First-principles data

Within r2SCAN, NbNi5 (F-43m) is found to have an enthalpy of formation of -0.18 eV/atom.

Within r2SCAN, LaY2P3 (Immm) is found to have a density of states at the Fermi energy of 0.057 per eV per atom.

ZrTiNi2Cu2Al2 (P-4m2) was studied in r2SCAN, where its real part of the dielectric constant at a wavelength of 633 nm equals 5.7 and its imaginary part of the relative permittivity at 633 nm equals 13.

K2SrCd2O4 (C2/m) was studied in MACE-MPA-0 (machine-learned potential), where its enthalpy of formation equals -1.62 eV/atom.

V6Mo3Cr (P21/m) was studied in r2SCAN, where its elastic stiffness C46 equals -26.3 GPa.

C24H28N4O4 (P-1) was studied in HSE06, where its calculated smallest direct band-gap energy E_g,dir equals 3.76 eV and its calculated band gap including spin-orbit coupling equals 3.74 eV.

Y2NiPtC (P4/mmm) was studied in r2SCAN, where its density of states at the Fermi energy equals 0.46 per eV per atom.

AgZnGaSe3(1 0 5) (I-42d) was studied in r2SCAN, where its surface energy per unit area equals 0.38 J/m2.

GaIrSe3 (R3m) was studied in r2SCAN, where its clamped-ion permittivity ε_∞ computed with the r2SCAN functional equals 11.18.

Cr2SiO4 (chromium(II) orthosilicate) (Fddd) was studied in HSE06, where its calculated bandgap energy equals 4.11 eV.

Within r²SCAN+U, cubic perovskite lanthanum manganite is found to have a Mn local moment of 3.43 Bohr magnetons. When LaMnO3 (Pnma) is measured, the ordered moment is 3.7 μB (for Mn).

Within r²SCAN+rVV10, BaCuScTe2S (Cmcm) is found to have an average Bader charge of Ba of 1.40 e, an average Bader charge of Cu of 0.32 e, an average Bader charge of Sc of 1.75 e, an average Bader charge of Te of -1.11 e and an average Bader charge of S of -1.25 e.